Computed values

Crystal	Symmetry	System	Functional	Remark	Strain normal to the (11-20) plane [%]
ordered W₀.₅Mo₀.₅N	P3̄m1	(112̄0)-plane biaxial strain: -1%	DFT-PBEsol	-	0.793
AlB2-type B₂Nb	P6/mmm	(112̄0)-plane biaxial strain: +1%	DFT-PBEsol	-	-0.502
GaN	-	(112̄0)-plane biaxial strain: +0.8%	DFT-PBEsol	doubtful	-0.504
AlBN₂	R3m	(112̄0)-plane biaxial strain: -3%	DFT-PBEsol	-	2.124